MgAgGa (space group P-6m2); DFT-r2SCAN; ε″ (interband, 0.5 eV) 56; ε″ (interband, 0.75 eV) 46; ε″ (interband, 1 eV) 27; ε″ (interband, 1.25 eV) 14; ε″ (interband, 1.5 eV) 16; ε″ (interband, 2 eV) 33
MnFe2Se4 (space group Pban); r2SCAN+rVV10; crystallographic density D<sub>x</sub> 4.67 g/cm³; cohesive energy 3.94 eV/atom
rutile germanium dioxide, interstitial Cu diffusion, singly positive; DFT-r2SCAN (remark: this method missed its lab check); migration energy barrier in the [0 0 1] direction 0.10 eV
SiAs4Se8 (space group F-43m); evGW0 from r2SCAN; E<sub>g</sub>^dir (evGW₀) 1.78 eV
Rh(001) in contact with CoO-terminated PtCoO<sub>2</sub>(01−11) (delafossite structure); r2SCAN+rVV10; work of interfacial separation per unit area 3.04 J/m^2; adhesion energy W<sub>ad</sub> (capped at twice the metal's surface energy) 3.04 J/m^2; contact angle θ 91 degrees; vertical distance across the interface 1.27 Å
SrNiCu<sub>2</sub>Ga<sub>4</sub> (space group R-3m); DFT-r2SCAN; unscreened Drude plasma frequency ħω_p 5.45 eV; lowest of the three principal unscreened plasma energies 1.81 eV; lowest bulk plasmon energy 13.36 eV; plasmonic quality factor −ε<sub>1</sub>/ε<sub>2</sub> at 633 nm 0.31; solar-weighted absorptance of an optically thick sample 38 %; luminous transmittance T<sub>lum</sub> for a 10 nm thin film 36 %
cubic ZnS(110) on AlP(110); r2SCAN+rVV10 with HSE06 band edges; valence band offset E<sub>v</sub>(ZnS) − E<sub>v</sub>(AlP) -0.64 eV
Sr2WO5 (space group Pnma); DFT-r2SCAN (remark: has imaginary modes); softest phonon mode frequency (negative if unstable) -89 cm-1; highest phonon frequency ω<sub>max</sub> 874 cm-1; highest LO phonon frequency at Γ 874 cm-1
W<sub>2</sub>Ru<sub>3</sub>Ga (space group P4/mmm); DFT-r2SCAN; bulk resistivity times mean free path along the axis where the product is largest 13.9 ×10⁻¹⁶ Ω m²
K2SeS5 (space group P1); r2SCAN+rVV10 shifted to the HSE06 gap; computed onset energy in excess of the band gap E<sub>g</sub> 0.18 eV; E<sub>onset</sub> (direct absorption, α = 10/μm) 2.45 eV; coefficient of direct absorption for 589 nm light 0.00 per μm; limiting efficiency of a 0.5-micrometre-thick solar cell based on the direct absorption spectrum 14.4 %
YPdZnSi<sub>2</sub> (space group I-4m2); DFT-PBEsol; electronic DOS in a window of about ±0.2 eV centered on the Fermi energy 0.201 states/eV per atom; Hill shear modulus 71.08 GPa; Young's modulus (Voigt–Reuss–Hill average) 179.8 GPa; elastic constant C<sub>11</sub> 203.3 GPa; elastic constant C<sub>12</sub> 69.30 GPa; elastic constant C<sub>13</sub> 95.03 GPa
dimagnesium carbide (Mg<sub>2</sub>C) (space group Fm-3m), B at the C position; r2SCAN with HSE06 band edges; double donor level (1+/2+) above E<sub>v</sub> 0.04 eV; double donor level (1+/2+) below E<sub>c</sub> 1.36 eV; donor level (0/1+) above E<sub>v</sub> 0.37 eV; donor ionization energy (0/1+) 1.03 eV; acceptor ionization energy (1-/0) 0.75 eV; acceptor level (1-/0) below E<sub>c</sub> 0.65 eV